[r2SCAN] TiNiGe in #62: volume of the unit cell (12 atoms) = 164.5 Å³
[MS2] CeSn3 in #221: volume of the unit cell = 104.2 Å³, number of atoms in the cell = 4